Task: estimate the DFT (PBEsol) result for HfMoFeCo3Al2 in Pmm2.
Answer: formation enthalpy -0.38 eV per atom

Q: What does DFT (r2SCAN) give for MgS in Pmmn?
A: The formation enthalpy is -1.57 eV per atom.
In the lab, MgS (Fm-3m) shows a formation enthalpy of -347 kJ/mol (298 K).

Q: What does r2SCAN-L give for CuRh3Al4 in Im-3m?
A: The formation enthalpy is -0.84 eV per atom.

Task: estimate the DFT (r2SCAN) result for Mn3Pd12Zn in P4/mmm.
Answer: formation enthalpy -0.35 eV per atom

Task: estimate the DFT (r2SCAN) result for Sc3HfP4 in Cmmm.
Answer: formation enthalpy -1.65 eV per atom

Task: estimate the DFT (r2SCAN) result for ZrTi2ZnC in P4/mmm.
Answer: formation enthalpy -0.53 eV per atom

Task: estimate the DFT (r2SCAN) result for ZnHfN in Pc.
Answer: formation enthalpy -1.22 eV per atom

Task: estimate the PET-MAD-S 1.6 (machine-learned potential) result for V2Ru3In in P4/mmm.
Answer: formation enthalpy -0.30 eV per atom

Task: estimate the SevenNet-0 (machine-learned potential) result for ordered In0.25Ga0.75Sb0.5As0.5 in Pmm2.
Answer: formation enthalpy -0.21 eV per atom

Task: estimate the DFT (r2SCAN) result for LaRhSe3 in Pnma.
Answer: formation enthalpy -1.43 eV per atom

Q: What does r2SCAN+rVV10 give for Rb3CaGe2Cl9 in P-3m1?
A: The formation enthalpy is -1.87 eV per atom.

Task: estimate the r2SCAN+rVV10 result for Rb2PbSnBi2 in P3m1.
Answer: formation enthalpy -0.35 eV per atom

Task: estimate the DFT (r2SCAN) result for Rb2Ca2UO6 in C2/m.
Answer: formation enthalpy -2.94 eV per atom

Task: estimate the DFT (r2SCAN) result for LiRaH3 in Pm-3m.
Answer: formation enthalpy -0.56 eV per atom

Q: What does r2SCAN+rVV10 give for C10H14ClN3O2 in Cc?
A: The formation enthalpy is -0.30 eV per atom.

Q: What does DFT (r2SCAN) give for Y3FeSe in P21/m?
A: The formation enthalpy is -0.73 eV per atom.

Task: estimate the PET-MAD-S 1.6 (machine-learned potential) result for Li2In in I4/mmm.
Answer: formation enthalpy -0.33 eV per atom

Task: estimate the PET-MAD-S 1.6 (machine-learned potential) result for CdThF6 in Fm-3m.
Answer: formation enthalpy -3.64 eV per atom

Task: estimate the optB88-vdW result for NiSbAs in P21/c (remark: doubtful: it includes the strain energy of another functional's geometry).
Answer: formation enthalpy -0.11 eV per atom

Q: What does DFT (r2SCAN) give for La2Ag4Zn5 in Fmmm?
A: The formation enthalpy is -0.26 eV per atom.

Q: What does DFT (r2SCAN) give for Ba2Mn2S5 in C2/m?
A: The formation enthalpy is -1.54 eV per atom.

Task: estimate the DFT (PBEsol) result for MgRhIn in F-43m.
Answer: formation enthalpy -0.28 eV per atom

Task: estimate the DFT (r2SCAN) result for W4Al11 in P-1.
Answer: formation enthalpy -0.14 eV per atom

Q: What does r2SCAN+U give for Na2CrF5 in C2/c?
A: The formation enthalpy is -3.06 eV per atom.

Task: estimate the DFT (PBEsol) result for LuTaAs2 in P63/mmc.
Answer: formation enthalpy -0.85 eV per atom

Q: What does DFT (r2SCAN) give for Ta3Mo4 in I4/mmm?
A: The formation enthalpy is -0.20 eV per atom.

Q: What does r2SCAN+rVV10 give for Sc3Te4 in R3m?
A: The formation enthalpy is -1.37 eV per atom.

Task: estimate the r2SCAN+U result for Mg15Ni16PdO32 in I4/mmm.
Answer: formation enthalpy -2.05 eV per atom

Q: What does r2SCAN+rVV10 give for AlNbIrTe5 in P63mc?
A: The formation enthalpy is -0.39 eV per atom.

Task: estimate the HSE06+D3(BJ) result for PdSnS4 in P2/m (remark: doubtful: it includes the strain energy of another functional's geometry).
Answer: formation enthalpy -0.42 eV per atom

Q: What does PET-OMat-S (machine-learned potential) give for Y2Co4Si3P in P4mm?
A: The formation enthalpy is -0.90 eV per atom.

Task: estimate the DFT (PBEsol) result for ordered Li3AuI0.5Br1.5 in C2.
Answer: formation enthalpy -1.06 eV per atom